{"formula": "FeAuSb4", "sg": "P21/c", "case": "(010) surface, 12.8 Å film", "xc": "PBEsol+DMFT", "linear specific heat coefficient γ [mJ/(mol K²)]": 9.000}
{"formula": "ScTaNb", "sg": "P3m1", "xc": "PBEsol+DMFT", "linear specific heat coefficient γ [mJ/(mol K²)]": 9.939}
{"formula": "ordered TiW0.5Mo0.5Co4", "sg": "P3m1", "case": "applied [0001]–[1-100] shear of +5.4%", "xc": "PBEsol+DMFT", "linear specific heat coefficient γ [mJ/(mol K²)]": 43.290}
{"formula": "Ni5Al3", "sg": "Cmmm", "case": "+2% (100) biaxial strain", "xc": "PBEsol+DMFT", "linear specific heat coefficient γ [mJ/(mol K²)]": 15.464}
{"formula": "Ti2Cu3", "sg": "P4/nmm", "case": "applied [100]–[001] shear of +1.12%", "xc": "PBEsol+DMFT", "linear specific heat coefficient γ [mJ/(mol K²)]": 12.340}
{"formula": "VP2", "sg": "C2/m", "case": "+1.6% axial strain in the [001] direction", "xc": "PBEsol+DMFT", "linear specific heat coefficient γ [mJ/(mol K²)]": 1.149}
{"formula": "Hf6VSb2", "sg": "P-62m", "xc": "PBEsol+DMFT", "linear specific heat coefficient γ [mJ/(mol K²)]": 19.143}
{"formula": "TmNi2P2 (100) surface", "sg": "I4/mmm", "case": "3.8 Å thick layer", "xc": "PBEsol+DMFT", "linear specific heat coefficient γ [mJ/(mol K²)]": 6.095}
{"formula": "CaNi2Sb2", "sg": "P4/nmm", "xc": "PBEsol+DMFT", "linear specific heat coefficient γ [mJ/(mol K²)]": 8.485}
{"formula": "Ru3Pt", "sg": "Pm-3m", "case": "on the lattice of Fe3Pt", "xc": "PBEsol+DMFT", "linear specific heat coefficient γ [mJ/(mol K²)]": 11.536}
{"formula": "Ba2CaRuO6", "sg": "I4/m", "xc": "PBEsol+DMFT", "remark": "not the ground state", "linear specific heat coefficient γ [mJ/(mol K²)]": 48.94}
{"formula": "RuCuZn2", "sg": "Pm-3m", "xc": "PBEsol+DMFT", "linear specific heat coefficient γ [mJ/(mol K²)]": 10.112}
{"formula": "ReCo2Ge", "sg": "Fm-3m", "xc": "PBEsol+DMFT", "linear specific heat coefficient γ [mJ/(mol K²)]": 23.224}
{"formula": "MgTaRuPt", "sg": "F-43m", "xc": "PBEsol+DMFT", "linear specific heat coefficient γ [mJ/(mol K²)]": 8.668}
{"formula": "PdPtGe", "sg": "P4/nmm", "xc": "PBEsol+DMFT", "linear specific heat coefficient γ [mJ/(mol K²)]": 1.089}
{"formula": "Ca2VRh3", "sg": "R-3m", "xc": "PBEsol+DMFT", "linear specific heat coefficient γ [mJ/(mol K²)]": 13.266}
{"formula": "Ti2TaSn (110) surface", "sg": "P4/mmm", "case": "4.8 Å thick layer", "xc": "PBEsol+DMFT", "linear specific heat coefficient γ [mJ/(mol K²)]": 18.440}
{"formula": "L21 MgNi2Sb (110) surface", "case": "8.6 Å thick layer", "xc": "PBEsol+DMFT", "linear specific heat coefficient γ [mJ/(mol K²)]": 6.416}
{"formula": "Sc2MnCdC", "sg": "P4/mmm", "case": "in the unit cell of Sc2MnAuC", "xc": "PBEsol+DMFT", "linear specific heat coefficient γ [mJ/(mol K²)]": 24.180}
{"formula": "Mn2Ni3", "sg": "R-3m", "case": "-1.2% biaxial strain in the (10-10) plane", "xc": "PBEsol+DMFT", "linear specific heat coefficient γ [mJ/(mol K²)]": 38.730}
{"formula": "Co2Pt7", "sg": "Fmmm", "xc": "PBEsol+DMFT", "linear specific heat coefficient γ [mJ/(mol K²)]": 138.24}
{"formula": "MgTaRu2 (110) surface", "sg": "Fm-3m", "case": "4.4 Å thick layer", "xc": "PBEsol+DMFT", "linear specific heat coefficient γ [mJ/(mol K²)]": 17.596}
{"formula": "IrPd3Ni", "sg": "Cm", "xc": "PBEsol+DMFT", "linear specific heat coefficient γ [mJ/(mol K²)]": 27.580}
{"formula": "Ta3Mo", "sg": "Cmcm", "xc": "PBEsol+DMFT", "linear specific heat coefficient γ [mJ/(mol K²)]": 9.128}